Computed values

Within PBEsol, trigonal Ba$_2$O$_9$Sn$_2$SrTi (space group P$\bar{3}$m1, trigonal) (remark: doubtful: the cell and its end members may not have kept one structure) is found to have a Ba$_3$TiSn$_2$O$_9$–Sr$_3$TiSn$_2$O$_9$ mixing energy (P$\bar{3}$m1 endmembers as reference) of 2.388 meV/atom.